Computed values

NaKCd2As2 (space group P4mm) was studied in r2SCAN, where its unit cell volume equals 155.1 Å³, its number of formula units Z equals 1 and its volume per atom equals 25.85 Å³. Li5MoAs3 (space group C2/m) was studied in r2SCAN, where its unit cell volume (36 atoms) equals 653.4 Å³.